Calculated properties

Ir$_2$In$_2$Ga (Immm, No. 71); r2SCAN meta-GGA; 450 nm reflectance: 35 %; 550 nm reflectance: 39 %; 633 nm reflectance: 48 %; 650 nm reflectance: 50 %
K$_2$SiS$_3$ (potassium metathiosilicate) (C2/m, No. 12); r2SCAN+rVV10; Si–S nearest-neighbor distance: 2.07 Å; K–S nearest-neighbor distance: 3.11 Å
CaCr(CO$_3$)$_2$ (P-1, No. 2); r2SCAN+U; avg. Bader vol. (Ca): 12.0 Å³; avg. Bader vol. (Cr): 10.6 Å³; avg. Bader vol. (C): 3.1 Å³; avg. Bader vol. (O): 13.9 Å³
ordered Hf$_{0.25}$Ti$_{0.5}$Zr$_{0.25}$N (P3m1, No. 156); r2SCAN meta-GGA; phonon contribution to the basal-plane electrical resistivity at 300 K: 42.52 μΩ-cm; c-axis electron-phonon resistivity at 300 K: 12.76 μΩ-cm; electron-phonon coupling parameter: 0.489; mean free path of electrons at 300 K: 5.862 nm
Sc$_3$NiIr$_2$ (Cmmm, No. 65); r2SCAN meta-GGA; zz component of the Ni electric-field-gradient tensor in its principal axis system: 0.93 ×10²¹ V/m²; Ni quadrupolar asymmetry parameter η$_Q$: 0.16; Ni quadrupolar coupling magnitude: 3.64 MHz; frequency of the uppermost Ni NQR line: 1.83 MHz
Fe2P-type Pd$_2$Si(0001)/hexagonal Pt$_2$Si$_3$(0001); r2SCAN+rVV10; work of interfacial separation: 2.85 J/m2; minimum distance across the interface d$_{min}$: 2.51 Å; contact potential across the interface: -0.07 eV
In$_3$Te$_2$ (C2/m, No. 12); r2SCAN meta-GGA; volume per atom: 31.0 A^3/atom
cubic Ir(110)/cubic TiW(110) [bcc (110)], lattice match 2; r2SCAN+rVV10; work of interfacial separation: 6.93 J/m2; minimum distance across the interface d$_{min}$: 2.57 Å; contact potential across the interface: 0.646 eV
amorphous Y79Al16La5 oxide; r2SCAN+rVV10 (remark: a learned potential made the glass); density: 4.973 g/cm3; E-modulus: 110.886 GPa; cation coordination number (mean): 5.883; avg. bond length: 2.246 Å; formation energy relative to the pure elements: -3.727 eV atom⁻¹
Ba$_2$Bi$_2$CuMgF$_{14}$ (C2/c, No. 15); r2SCAN+U; Cu-site μ$_{spin}$ magnitude (incl. SOC): 0.80 μ_B; total spin mag. moment incl. SO coupling: 1.00 μB per formula unit
Cs2KCl3 (P-3m1), on the lattice of Cs2KBr3; GW (G0W0 from HSE06); calculated minimum direct energy gap: 7.660 eV
BaBe2(BO3)2 (Fddd), at 300 K; r2SCAN meta-GGA; κ-weighted median phonon group velocity for transport along the least conductive direction: 2.2 km/s; median phonon lifetime (heat-carrying modes, minimum-κ direction): 4.0 ps
VRh$_2$Pd (P4/mmm, No. 123); r2SCAN meta-GGA; log-log slope of magnetic moment versus volume: 6.55; bulk modulus: 237 GPa
ordered Zr$_{0.75}$Ti$_{0.25}$O$_2$ (I-42m, No. 121), substitutional Cl on the O site, Wyckoff position 8i (0.22, 0.22, 0.41), at the chemical potential limit that most favours the defect; r2SCAN with HSE06 band edges (remark: further charges may be stable); formation energy in the +1 charge state with the Fermi level at the valence band maximum: -1.76 eV; formation energy in the 0 charge state with the Fermi level at the valence band maximum: 2.53 eV
TlLa$_2$IO$_8$ (C2/m, No. 12); r2SCAN meta-GGA; I–O nearest-neighbor distance: 1.87 Å; Tl–O nearest-neighbor distance: 1.98 Å; La–O nearest-neighbor distance: 2.38 Å
SrSnS$_2$ (Pm, No. 6); r2SCAN meta-GGA; calculated minimum direct energy gap: 0.241 eV
Na$_8$PbO$_6$ (R-3, No. 148); r2SCAN meta-GGA; convex hull distance ΔE$_{hull}$: 26 meV atom⁻¹; cohesive energy: 3.29 eV atom⁻¹; density: 4.09 g/cm3; spin-orbit-corrected formation energy per atom: -1.376 eV atom⁻¹
Sr3Mg2In3 (Cmcm); r2SCAN meta-GGA; ρλ along the worst axis: 35.8 ×10⁻¹⁶ Ω m²
InAu$_2$Sb (Pmmm, No. 47); DFT (PBEsol) (remark: doubtful); electronic DOS in a window of about ±0.2 eV centered on the Fermi energy: 0.386 states/eV per atom
CuHP$_2$O$_6$ (C2/c, No. 15); HSE06 hybrid DFT; calculated 1L band gap: 4.34 eV
HfZr$_3$N$_4$ (Pm-3m, No. 221); r2SCAN with the coupling to phonons; Sommerfeld constant γ from r2SCAN: 11.10 mJ/(mol K²)
ordered Hf$_{0.5}$Zr$_{0.5}$O$_2$ (Pc, No. 7), pair made of substitutional Ga on the Hf site and substitutional Si on the Hf site, ordered alloy; HSE06 hybrid DFT (remark: the host may rearrange around Ga_Hf–Si_Hf(+1)); (1+/0) level relative to the valence band maximum: 0.60 eV; (1+/0) level's depth below the conduction band minimum: 4.99 eV
Cs$_3$Pu$_2$Cl$_8$ (P-1, No. 2); r2SCAN+U; net magnetic moment μ: 0.85 μ_B/atom
IrGe$_2$ (Pnnm, No. 58); r2SCAN meta-GGA; bare intraband plasma frequency ħω_p: 5.05 eV; minimum unscreened plasma energy over polarizations: 3.81 eV; lowest volume plasmon energy E$_p$: 18.88 eV; percentage of solar radiation absorbed by an opaque slab: 51 %; daylight transmittance of a 10 nm film: 37 %; energy width ΔE of the hyperbolic window: 0.00 eV